Simulation summary

At the r²SCAN level, La₂GeTaN₅ (Cmc2₁) shows a formation energy of -1.19 eV/atom.
At the r²SCAN+U level, a configurationally random alloy of YFe₀.₇₅Ti₀.₂₅O₃ (Pnma) shows a formation energy of -3.08 eV/atom.
According to r²SCAN+D3(BJ), InGaB2N4 (I-42m) has a formation energy of -0.36 eV/atom.
According to r²SCAN, FeMn₂CaSr₃O₁₀ (I4mm) has a formation energy of -2.57 eV/atom.
At the PBEsol level, Ga₂Ag₂Se₃Te (C2) shows a formation energy of -0.36 eV/atom.
At the PBEsol level, Mg2ZrNi4Ge (P4/mmm) shows a formation energy of -0.26 eV/atom.
According to PET-MAD-S 1.6 (machine-learned potential), In4Al3Sb7 (R3m) has a formation energy of -0.23 eV/atom.
According to r²SCAN, Ni₂Ti₂La (I4/mmm) has a formation energy of -0.21 eV/atom.
According to r²SCAN, Al₂NbZr₃C₂ (P3̄m1) (P3̄m1 ordered phase, 0% dissimilar pairs) has a formation energy of -0.72 eV/atom.
At the r²SCAN level, ZnSiO₂ (P1) shows a formation energy of -2.23 eV/atom.
According to r²SCAN, Sb₁₇S₂₇ (P1) has a formation energy of -0.23 eV/atom.
At the r²SCAN level, In₂Cu₂PdIrTi₂ (P4̄m2) shows a formation energy of -0.41 eV/atom.